| Formula | Space group | Theory | Remark | Result |
|---|---|---|---|---|
| hexagonal ScBe5 | P6/mmm | r2SCAN meta-GGA | - | magnetic moment 0.00 μB/formula unit |
| hexagonal Ta12CrAl5C6 | P-62m | DFT (PBEsol) | - | magnetic moment 0.97 μB per formula unit |
| hexagonal Na3Si5B3O16 | P6_3 | r2SCAN meta-GGA | - | magnetic moment 0.00 μB per formula unit |
| monoclinic Zn3TeS2 | Cc | HSE06 hybrid DFT | - | total magnetic moment 0.00 μB/formula unit |
| cubic Zn3As2S6 | I-43m | r2SCAN meta-GGA | - | magnetic moment per formula unit 0.00 μB |
| CsAl5S8 | I-4m2 | r2SCAN meta-GGA | - | total spin moment 0.00 μB per formula unit |
| tetragonal La2CoO4 | I4/mmm | PBE+U | - | total spin moment 0.00 μB per formula unit |
| orthorhombic AlSiNSeF2 | Cmcm | r2SCAN+rVV10 | - | magnetic moment per formula unit 0.00 μB |
| cubic bismuth sodium titanate | Fm-3m | r2SCAN meta-GGA | - | total magnetic moment 0.00 μB per formula unit |
| NdRhSb | P-62m | r2SCAN meta-GGA | 4f moments left out | total magnetic moment 0.00 μB/formula unit |
| Co2Sn3Se3 | R-3 | r2SCAN meta-GGA | - | total magnetic moment 0.00 μB per formula unit |
| K2NaCoF6 | Fm-3m | r2SCAN+rVV10 | - | magnetic moment 0.00 μB per formula unit |
| rhombohedral Ti2SiN | R-3m | r2SCAN meta-GGA | - | net magnetic moment 0.00 μB per formula unit |
| LiAgGa2S4 | I-4 | r2SCAN meta-GGA | - | net magnetic moment 0.00 μB/formula unit |
| EuCuSb | P63/mmc | r2SCAN+rVV10 | - | magnetic moment 7.01 μB per formula unit |
| NbCo2 | Immm | DFT (PBEsol) | - | magnetic moment 1.52 μB/formula unit |